Calculated properties

crystal & space group & system & theory & volume per atom [Å3/atom] \\
\hline
S$_{2}$Se$_{2}$Te$_{2}$W$_{3}$ & P3m1, No. 156 & P3m1-type order, 4% pairs of dissimilar atoms & rev-vdW-DF2 & 21.8 \\